Computed values

compound & symmetry & case & method & remark & result \\
\hline
C2/c BiVO4(010) on top of Pca2_1 HfO2(100) & - & - & r2SCAN+rVV10 with HSE06 band edges & - & valence band offset Ev(film) − Ev(substrate) 0.67 eV; conduction band offset Ec(film) − Ec(substrate) -2.23 eV \\
Cu15Cd8TiSn8Te16S16(001) slab & P1, #1 & - & r2SCAN+rVV10 & - & specific surface energy 0.53 J/m² \\
MgTe & I4/m, #87 & - & r2SCAN meta-GGA & - & C33 93.70 GPa; C44 6.35 GPa; Poisson's ratio from the Hill-averaged bulk and shear moduli 0.381; polycrystalline longitudinal sound velocity 3.401 km/s; shear sound speed (polycrystalline) 1.489 km/s; Debye temperature ΘD from the average sound velocity 158.6 K \\
half-Heusler TiCoSb & F-43m, #216 & Se substitutional on Sb (Se_Sb), at the defect's most favorable μ limit & r2SCAN with HSE06 band edges & further charges may be stable & formation energy with the Fermi level at midgap 0.58 eV \\
CaYO(BO3) & Pnma, #62 & - & HSE06 hybrid DFT & - & calculated bandgap 6.06 eV \\
NaAg2GeF8 & P2/m, #10 & - & r2SCAN+rVV10 & - & TCW 322 K \\
V2Fe5 & I4/mmm & - & r2SCAN meta-GGA & - & Bader volume averaged over V sites 11.4 Å³; Bader volume averaged over Fe sites 12.4 Å³ \\
Rh3Ir2O7 & P3, #143 & - & r2SCAN meta-GGA & the magnetic order is undecided & site magnetic moment (max.) 0.41 μB; spontaneous magnetization 0.13 T; absolute spin polarisation at the Fermi level 65 %; energetic preference for ferromagnetism over the lowest-lying alternative ordering 0.0 meV per magnetic atom \\